* orthorhombic Mg₂ZnF₆ (magnesium zinc fluoride) (Pnnm), evaluated at temperature T = 600 K: r2SCAN meta-GGA median free path (heat carriers) 11 nm, median speed (heat carriers) 2.8 km/s, median lifetime (heat carriers) 3.4 ps